Compound & Space group & System & Theory & Result \\
\hline
SrAl$_4$O$_7$ & C2/c & at 300 kelvin & r²SCAN & frequency ω at which the normalized cumulative κ$_L$ reaches 50% 68 cm-1; frequency ω at which the normalized cumulative κ$_L$ reaches 90% 306 cm-1 \\
HfGeS & P4/nmm & - & LAK & electronic density of states near the Fermi level (within about 0.2 eV) 0.107 states/eV per atom \\